Crystal, Symmetry, Case, Theory, Result
Al4NP2As, "P3m1, no. 156", on the lattice of Ga4NP2As, r²SCAN, mean distance to the nearest neighbour 2.210 Å; mean distance from the Al site to its first shell of neighbours 2.291 Å
ordered ScSn0.75Ge0.25, "Pmm2, no. 25", "-3% uniaxial strain along [001], other dimensions held", r²SCAN, mean distance to the nearest neighbour 2.806 Å; shortest distance from Sn to its first shell of neighbours 2.809 Å; longest distance from Sn to its first shell of neighbours 3.175 Å
Li3AgCl4, "R3m, no. 160", "+2% biaxial strain in the (0001) plane, other dimensions held", r²SCAN, mean distance to the nearest neighbour 2.407 Å; shortest distance from Li to its first shell of neighbours 2.377 Å; longest distance from Li to its first shell of neighbours 2.431 Å
ordered Zn2Se0.5S0.5Po, "I-4, no. 82", "+3% uniaxial strain along [110], other dimensions held", HSE, mean distance to the nearest neighbour 2.503 Å; shortest distance from Zn to its first shell of neighbours 2.401 Å; longest distance from Zn to its first shell of neighbours 2.785 Å
PtO2, "Pa-3, no. 205", "(001) face, 12.3 Å film", r²SCAN, mean distance to the nearest neighbour 1.978 Å; distance between the film's outermost nuclei 11.57 Å; shortest distance between two atoms 1.884 Å
ordered NbSn1.5Ge0.5, "Fdd2, no. 43", "+2.4% uniaxial strain along [001], other dimensions held", r²SCAN, mean distance to the nearest neighbour 2.823 Å; shortest distance from Ge to its first shell of neighbours 2.744 Å; longest distance from Ge to its first shell of neighbours 2.898 Å
LuGeNO2, Imma, on the lattice of LaGeNO2, r²SCAN, mean distance to the nearest neighbour 2.055 Å; mean distance from the Lu site to its 11 nearest neighbours 2.713 Å
CrAu2Ni, "I-4m2, no. 119", "-3.6% uniaxial strain along [110], other dimensions held", GGA-PBEsol, mean distance to the nearest neighbour 2.607 Å; shortest distance from Au to its first shell of neighbours 2.607 Å; longest distance from Au to its first shell of neighbours 2.725 Å
Zn2PBr, "I-42d, no. 122", "-1.5% uniaxial strain along [001], other dimensions held", r²SCAN, mean distance to the nearest neighbour 2.376 Å; shortest distance from P to its first shell of neighbours 2.266 Å; longest distance from P to its first shell of neighbours 2.266 Å
ordered HgSe0.2Te0.8, "I-4, no. 82", "(100) face, 10.2 Å film", r²SCAN, mean distance to the nearest neighbour 2.660 Å; distance between the film's outermost nuclei 9.697 Å; shortest distance between two atoms 2.488 Å
Sr4PbSe5, "I4/mmm, no. 139", on the lattice of Sr4PbS5, r²SCAN, mean distance to the nearest neighbour 3.011 Å; mean distance from the Se site to its 6 nearest neighbours 3.017 Å
FeRhAl2, "P4/mmm, no. 123", "(110) face, 6.2 Å film", r²SCAN, mean distance to the nearest neighbour 2.472 Å; distance between the film's outermost nuclei 4.480 Å; shortest distance between two atoms 2.402 Å
PtCd3, "Pmmm, no. 47", on the lattice of PtAu3, r²SCAN, mean distance to the nearest neighbour 2.825 Å; mean distance from the Cd site to its 12 nearest neighbours 2.890 Å
Sc3Zn7Ga2, C2/m, "(100) surface, 4.2 Å film", r²SCAN, mean distance to the nearest neighbour 2.550 Å; distance between the film's outermost nuclei 2.760 Å; shortest distance between two atoms 2.400 Å
YRuO4, "P21/c, no. 14", "(001) face, 7.2 Å film", r²SCAN, mean distance to the nearest neighbour 1.939 Å; distance between the film's outermost nuclei 6.459 Å; shortest distance between two atoms 1.809 Å
YCoGe2, "Cmcm, no. 63", "(100) face, 6.1 Å film", r²SCAN, mean distance to the nearest neighbour 2.447 Å; distance between the film's outermost nuclei 4.487 Å; shortest distance between two atoms 2.272 Å
IrCuCdGa, I-4m2, -, r²SCAN, mean distance to the nearest neighbour 2.745 Å; lattice constant a 3.971 Å; lattice constant c 7.584 Å; mean distance from the Cd site to its 12 nearest neighbours 2.766 Å
Li2MnGeSe4, "I-42m, no. 121", spins up-up-down, GGA-PBEsol, mean distance to the nearest neighbour 2.423 Å
LuCuSi, "P63/mmc, no. 194", "(11-20) face, 6.1 Å film", r²SCAN, mean distance to the nearest neighbour 2.516 Å; distance between the film's outermost nuclei 4.277 Å; shortest distance between two atoms 2.328 Å